First-principles data

[r2SCAN] BeGeSb2 [I-42d]: volume of the unit cell = 405.9 Å³, number of atoms in the cell = 16
[PBEsol] YRu3Si2 [P6/mmm]: cell volume V (6 atoms) = 94.28 Å³
[r²SCAN+rVV10] MnSc4S5 [I4/m]: conventional cell volume = 348.2 Å³, number of atoms in the cell = 20
[r²SCAN+U] K2FeAlO4 [Pc]: volume of the conventional unit cell = 245.6 Å³, number of formula units Z = 2, volume per atom = 15.35 Å³
[rev-vdW-DF2] body-centered cubic Li: cell volume (2 atoms) = 40.81 Å³
[optB86b-vdW] TaW2N3 [P4/mmm]: volume of the conventional unit cell (Z = 1) = 71.44 Å³
[LDA] MgAg2SnS4 [P-42m]: cell volume V (Z = 1) = 182.9 Å³
[HSE06] ordered GeSe0.5S0.5 [Pmc21]: unit-cell volume (8 atoms) = 183.7 Å³
[HSE06+D3] TeAsI [P63mc]: cell volume V = 189.7 Å³, number of atoms in the cell = 6
[r2SCAN] AlInGa2Sb3As [Pm]: unit cell volume = 231.4 Å³, number of formula units Z = 1
[PET-MAD-S 1.6 (machine-learned potential)] MgGeSb2 [I-42d]: cell volume V (Z = 4) = 503.1 Å³, volume per atom = 31.44 Å³
[SevenNet-0 (machine-learned potential)] Lu2Sc2In2O [Fmmm] (remark: doubtful: it relaxed to a cell whose proportions differ from the given one's by over 8%): cell volume (28 atoms) = 627.5 Å³
[PBE] YAl3N4 [Pm-3m]: cell volume (Z = 1) = 84.28 Å³
[PET-OMat-S (machine-learned potential)] AgH3NBr [P21/m]: unit cell volume = 189.7 Å³, number of atoms in the cell = 12
[PET-MAD-S 1.6 (machine-learned potential)] Mg5In [P-62m]: unit cell volume = 135.1 Å³, number of formula units Z = 1
[r2SCAN] Ni4SiB [P21/m]: unit cell volume = 117.8 Å³, number of formula units Z = 2